DFT results

At the PBEsol level, Fe3Cu (space group Cmcm) (remark: doubtful) shows a ΔE vs. P63/mmc order of -3.509 meV per atom.